Calculated properties

Task: estimate the LDA result for ZrGeO4 (Cmmm).
Answer: unit cell volume 129.8 Å³, number of formula units Z 2 and volume per atom 10.81 Å³

Task: estimate the SevenNet-0 (machine-learned potential) result for TiSi₅C₆ (P3m1).
Answer: unit cell volume 130.5 Å³ and number of atoms in the cell 12

Task: estimate the r2SCAN result for YCo₂Ga₂ (I4/mmm).
Answer: unit cell volume 158.7 Å³ and number of formula units Z 2

Q: What does r2SCAN give for GdAl3(BO3)4 (R32)?
A: The unit cell volume (hexagonal axes) is 544.2 Å³, the number of atoms in the cell is 60 and the volume per atom is 9.070 Å³.

Q: What does PBEsol give for GaInAs₂ (R3̄m)?
A: The unit cell volume (hexagonal axes) is 247.4 Å³ and the number of formula units Z is 3.

Q: What does r2SCAN give for GeAs₂Te₄ (R3̄m)?
A: The unit cell volume (hexagonal axes) is 606.3 Å³ and the number of formula units Z is 3.

Task: estimate the MACE-MPA-0 (machine-learned potential) result for Ti2Co4GeAl (P4/mmm).
Answer: unit cell volume (8 atoms) 98.56 Å³

Task: estimate the r2SCAN+U result for MgNiF6 (R-3).
Answer: unit cell volume (hexagonal axes) 263.0 Å³ and number of formula units Z 3

Q: What does r2SCAN give for Sc₄CoZn₃ (P4/mmm)?
A: The unit cell volume is 142.2 Å³ and the number of formula units Z is 1.

Task: estimate the r2SCAN+U+rVV10 result for Tl₄MnBr₆ (P4/mnc).
Answer: unit cell volume (22 atoms) 676.5 Å³

Task: estimate the r2SCAN result for VRuRh₄ (P2/m).
Answer: unit cell volume 81.22 Å³ and number of atoms in the cell 6

Q: What does PBEsol give for PdNi₂ (P6₃/mmc)?
A: The unit cell volume is 72.87 Å³ and the number of formula units Z is 2.

Q: What does PBE give for U₄Ru₇Sb₆ (Im3̄m)?
A: The unit cell volume (Z = 2) is 667.4 Å³.

Q: What does PBEsol give for ScAu₄In (Cmmm)?
A: The unit cell volume (12 atoms) is 216.0 Å³.

Q: What does r2SCAN+rVV10 give for Na₄Si₅O₁₂ (Ima2)?
A: The unit cell volume is 1126 Å³ and the number of atoms in the cell is 84.

Q: What does PBEsol give for CaPdSn2 (Cmcm)?
A: The unit cell volume (16 atoms) is 361.4 Å³.

Q: What does PET-OMat-S (machine-learned potential) give for Y₃Au₂In (P4/mmm)?
A: The unit cell volume is 147.2 Å³ and the number of atoms in the cell is 6.

Q: What does r2SCAN give for Rb₂C₂O₄ (Pbam)?
A: The unit cell volume (16 atoms) is 257.0 Å³ and the volume per atom is 16.06 Å³.

Task: estimate the r2SCAN+D3(BJ) result for V3S4Se2 (P3m1).
Answer: unit cell volume (9 atoms) 165.1 Å³ and volume per atom 18.35 Å³

Task: estimate the PBE result for aurostibite (AuSb₂).
Answer: unit cell volume (12 atoms) 311.7 Å³

Q: What does LDA give for ordered MgSe₀.₅S₀.₅ (Pmc2₁)?
A: The unit cell volume is 192.2 Å³ and the number of atoms in the cell is 8.

Task: estimate the PBEsol result for ordered Ta₁.₅Nb₀.₅O₅ (Amm2).
Answer: unit cell volume 482.5 Å³ and number of atoms in the cell 28

Task: estimate the vdW-DF3-opt2 result for Y₂ScGaN₄ (Pmmm).
Answer: unit cell volume 102.5 Å³ and number of formula units Z 1

Q: What does r2SCAN give for Rb5ZnGeBr3 (P-62m)?
A: The unit cell volume is 1467 Å³ and the number of formula units Z is 3.

Q: What does r2SCAN0 give for cubic BaF₂?
A: The unit cell volume (12 atoms) is 235.4 Å³.

Q: What does SevenNet-l3i5 (machine-learned potential) give for Na2In2Se3Te (C2)?
A: The unit cell volume is 539.2 Å³ and the number of formula units Z is 2.

Q: What does PET-OMAD-S (machine-learned potential) give for Pt5Al3 (Cmmm)?
A: The unit cell volume (Z = 2) is 230.0 Å³ and the volume per atom is 14.38 Å³.

Q: What does r2SCAN give for Sr₈Ni₄O₁₅ (P4̄m2)?
A: The unit cell volume (Z = 2) is 712.8 Å³.

Q: What does r2SCAN give for SnCd₂ZnO₄ (Imma)?
A: The unit cell volume is 427.6 Å³ and the number of formula units Z is 4.

Q: What does PBEsol give for ScPS (P4/nmm)?
A: The unit cell volume (Z = 2) is 95.90 Å³.

Task: estimate the PBE+D3(BJ) result for ordered RuSe₁.₅Te₀.₅ (P3m1).
Answer: unit cell volume (6 atoms) 123.6 Å³

Task: estimate the PW91 result for TiFe (Pm-3m).
Answer: unit cell volume (Z = 1) 25.68 Å³ and volume per atom 12.84 Å³